Computed values

ScIrSb [Pnma] by r²SCAN → unscreened plasma energy of the conduction electrons 3.51 eV, minimum principal-axis bare plasma energy ħω_p,min 2.64 eV, lowest plasmon energy ħω_pl 18.36 eV, solar absorptance of an opaque sample 50 %, visible transmittance T$_{vis}$ at a film thickness of 10 nm 32 %, width of the photon-energy range with hyperbolic dispersion 0.00 eV
Ti$_{5}$BSb$_{3}$ [P6$_{3}$/mcm] by r²SCAN → unscreened plasma energy of the conduction electrons 2.18 eV, minimum principal-axis bare plasma energy ħω_p,min 2.11 eV, lowest plasmon energy ħω_pl 18.25 eV, solar absorptance of an opaque sample 46 %, visible transmittance T$_{vis}$ at a film thickness of 10 nm 26 %, width of the photon-energy range with hyperbolic dispersion 0.00 eV
Ti2TaPt5 [Ibam] by r²SCAN → unscreened plasma energy of the conduction electrons 2.43 eV, minimum principal-axis bare plasma energy ħω_p,min 2.11 eV, lowest plasmon energy ħω_pl 12.84 eV, solar absorptance of an opaque sample 45 %, visible transmittance T$_{vis}$ at a film thickness of 10 nm 19 %, width of the photon-energy range with hyperbolic dispersion 0.00 eV
Ag$_{5}$Zn [R32] by r²SCAN → unscreened plasma energy of the conduction electrons 8.08 eV, minimum principal-axis bare plasma energy ħω_p,min 8.02 eV, plasmonic figure of merit −ε′/ε″ at 633 nm 4.2, solar absorptance of an opaque sample 12 %, visible transmittance T$_{vis}$ at a film thickness of 10 nm 42 %, width of the photon-energy range with hyperbolic dispersion 0.00 eV
Ho$_{2}$BiO$_{2}$ [I4/mmm] by r²SCAN → unscreened plasma energy of the conduction electrons 4.89 eV, minimum principal-axis bare plasma energy ħω_p,min 0.28 eV, lowest plasmon energy ħω_pl 2.36 eV, width of the transparency window above the plasmon 0.43 eV, solar absorptance of an opaque sample 45 %
Sc$_{2}$PtAg [P4/mmm] by r²SCAN → unscreened plasma energy of the conduction electrons 5.69 eV, minimum principal-axis bare plasma energy ħω_p,min 5.50 eV, lowest plasmon energy ħω_pl 11.94 eV, plasmonic figure of merit −ε′/ε″ at 633 nm 0.77, solar absorptance of an opaque sample 40 %, visible transmittance T$_{vis}$ at a film thickness of 10 nm 57 %
Ta3Nb8 [C2/m] by r²SCAN → unscreened plasma energy of the conduction electrons 7.27 eV, minimum principal-axis bare plasma energy ħω_p,min 7.15 eV, lowest plasmon energy ħω_pl 13.56 eV, plasmonic figure of merit −ε′/ε″ at 633 nm 0.17, solar absorptance of an opaque sample 31 %, visible transmittance T$_{vis}$ at a film thickness of 10 nm 27 %
L12 CrPt$_{3}$ by r²SCAN → unscreened plasma energy of the conduction electrons 4.08 eV, plasmonic figure of merit −ε′/ε″ at 633 nm 0.52, solar absorptance of an opaque sample 29 %, visible transmittance T$_{vis}$ at a film thickness of 10 nm 17 %, mean imaginary part of the interband dielectric function from 800 to 2500 nm 74